Simulation summary

Crystal, Symmetry, Theory, Refractive index, Birefringence
ScZr2O5Br, P21/m, "HSE06+D3, of the electrons alone, at long wavelengths", 2.059, 0.097
cubic CoCs₃F₆, Fm-3m, "r2SCAN, of the electrons alone, at long wavelengths", 1.570, 0.000
Na3VS4, I-43m, "r2SCAN, of the electrons alone, at long wavelengths", 2.315, 0.000
half-Heusler BiRhZr, -, "r2SCAN, of the electrons alone", 4.159, 0.000
cubic TaNa₃O₄, I-43m, "r2SCAN, of the electrons alone, at long wavelengths", 1.747, 0.000
BeCN2, R3m, "r2SCAN, of the electrons alone", 2.026, 0.350
rhombohedral NaAsF₆, R3, "r2SCAN, of the electrons alone, at long wavelengths", 1.322, 0.002
cubic GeNF, P2₁3, "r2SCAN, of the electrons alone, at long wavelengths", 1.987, 0.000